Simulation summary

## Ni<sub>2</sub>Sb<sub>3</sub>Te (space group Pm)
r²SCAN+rVV10 results
unit cell volume (6 atoms): 128.0 Å³

## In<sub>4</sub>GaNAs<sub>4</sub> (space group I4mm)
LDA results
unit cell volume (Z = 2): 396.2 Å³

## Ti<sub>2</sub>Zn<sub>2</sub>Al (space group Cmmm)
r²SCAN results
unit cell volume: 154.3 Å³
number of formula units Z: 2

## TlGaSSe (space group P-6m2)
PET-OMat-S+D3(BJ) (machine-learned potential) results
unit cell volume: 207.5 Å³
number of atoms in the cell: 8

## LaAlS2 (space group Pmn21)
AM05 results
unit cell volume (Z = 2): 165.3 Å³

## Au<sub>2</sub>SnIn (space group Fm-3m)
optB88-vdW results
unit cell volume (Z = 4): 354.9 Å³

## ZnCuSn<sub>2</sub>O<sub>6</sub> (space group Cm)
PBE results
unit cell volume: 274.8 Å³
number of formula units Z: 2
volume per atom: 13.74 Å³

## ScCrO<sub>4</sub> (space group Cmcm)
r²SCAN results
unit cell volume: 312.0 Å³
number of formula units Z: 4

## Y<sub>3</sub>PtAl<sub>3</sub>Ge<sub>2</sub> (space group P-62m)
r²SCAN results
unit cell volume: 177.9 Å³
number of formula units Z: 1
volume per atom: 19.77 Å³

## K<sub>2</sub>Sr<sub>8</sub>O<sub>9</sub> (space group R-3m)
r²SCAN results
unit cell volume (hexagonal axes, 57 atoms): 1104 Å³
volume per atom: 19.36 Å³

## ScLuAl<sub>2</sub>O<sub>6</sub> (space group I-42m)
LDA results
unit cell volume (20 atoms): 186.4 Å³

## Nb<sub>2</sub>Au<sub>4</sub>Cd<sub>3</sub> (space group P-3m1)
SOGGA results
unit cell volume: 160.3 Å³
number of formula units Z: 1

## tetragonal CsReO<sub>4</sub> (space group I4<sub>1</sub>/amd)
PBE results
unit cell volume: 561.9 Å³
number of atoms in the cell: 24
volume per atom: 23.41 Å³

## PdInSn (space group P42/mmc)
LDA results
unit cell volume (6 atoms): 128.9 Å³

## MgSnN<sub>2</sub> (space group P3m1)
PBE+D3(BJ) results
unit cell volume: 56.07 Å³
number of formula units Z: 1
volume per atom: 14.02 Å³

## ZnGaAlO<sub>4</sub> (space group P3m1)
r²SCAN results
unit cell volume (7 atoms): 70.70 Å³